Calculated properties

Task: estimate the r2SCAN+rVV10 result for Ag2MnP2S6 [C2/c] (calculated at 300 K).
Answer: cutoff frequency for 50% of the phonon heat transport 38 cm⁻¹ and cutoff frequency for 90% of the phonon heat transport 110 cm⁻¹

Q: What does r2SCAN+U give for Cu2CoF6 [C2/m]?
A: The DOS effective mass md* of the conduction band is 15 m₀, the Nc at 300 K is 1.5e+21 per cm³, the separation between the lowest conduction band and the next one of the same spin is 0.00 eV, the mh is 18 m₀, the hole DOS mass mdh is 21 m₀ and the NV (300 K) is 2.4e+21 per cm³.

Task: estimate the r2SCAN meta-GGA result for CoPt [Cm].
Answer: N(EF) with SOC 0.73 per eV per atom and cohesive energy Ec including the spin-orbit interaction 4.97 eV per atom

Task: estimate the HSE06 + spin-orbit coupling result for CuAlOSe [P4/nmm].
Answer: thermopower S (undoped, T = 300 K) 56 μV/K, thermopower S (undoped, T = 600 K) 65 μV/K and thermopower S (undoped, T = 900 K) 64 μV/K

Q: What does r2SCAN+rVV10 give for Sr6Sb3O2 [I4/mmm]?
A: The Fermi-level DOS projected onto Sr 4d orbitals (per eV per Sr atom) is 0.17, the Fermi-level DOS projected onto Sb 5s orbitals (per eV per Sb atom) is 0.003, the Fermi-level DOS projected onto Sb 5p orbitals (per eV per Sb atom) is 1.40 and the Fermi-level DOS projected onto O 2p orbitals (per eV per O atom) is 0.080.

Task: estimate the r2SCAN meta-GGA result for BaPtIn6 [P4/mmm].
Answer: calculated band gap Eg 0.0 eV

Q: What does r2SCAN meta-GGA give for Ta3N4 [Pnnm] (remark: the magnetic order is undecided)?
A: The total magnetic moment per atom is 0.0 μB per atom.

Task: estimate the HSE06 hybrid DFT result for CdS2O3·2H2O [P21/c].
Answer: calculated lowest direct bandgap 4.89 eV and calculated Eg (with SOC) 4.82 eV

Task: estimate the r2SCAN meta-GGA result for Rb2NaZrOF5 [I4mm].
Answer: calculated band gap Eg 5.7 eV

Task: estimate the r2SCAN meta-GGA result for Mn2FeGe5 [P-4n2] (at 300 K).
Answer: frequency at 50% cumulative lattice thermal conductivity for 100 nm grains 60 cm⁻¹ and frequency at 90% cumulative lattice thermal conductivity for 100 nm grains 219 cm⁻¹

Q: What does r2SCAN meta-GGA give for Nb2NiSi2 [Immm]?
A: The mean imaginary dielectric constant ε₂ due to interband transitions at wavelengths of 800 to 2500 nm is 40.

Task: estimate the r2SCAN+rVV10 result for C2H4N4S [P21/c].
Answer: effective mass of electrons along the crystallographic b axis 2.0 m₀, me* (⊥ ab) 2.9 m₀ and me*[100] 12 m₀

Q: What does r2SCAN meta-GGA give for Sr3W5N12 [Ia-3d]?
A: The enthalpy of formation is -0.8 eV per atom.

Q: What does r2SCAN meta-GGA give for V2Co3Pt [Cmmm]?
A: The electric field gradient (EFG) Vzz at vanadium nuclei is 1.47 ×10²¹ V/m², the V quadrupolar asymmetry parameter ηQ is 0.51, the magnitude of the V quadrupole coupling constant is 1.85 MHz and the highest nuclear quadrupole resonance frequency of vanadium is 0.386 MHz.

Q: What does r2SCAN meta-GGA give for Ga2AlN3 [Imm2]?
A: The magnitude of the Al quadrupole coupling constant is 0.935 MHz and the highest nuclear quadrupole resonance frequency of aluminum is 0.280 MHz.

Task: estimate the HSE06 + spin-orbit coupling result for the GaAs0.125P0.875/GaAs heterojunction, strained to GaAs (001).
Answer: ΔEc (GaAs relative to GaAs0.125P0.875) -0.083 eV, ΔEv (GaAs0.125P0.875 relative to GaAs) -0.227 eV, calculated Eg(GaAs0.125P0.875) 1.615 eV and calculated Eg(GaAs) 1.304 eV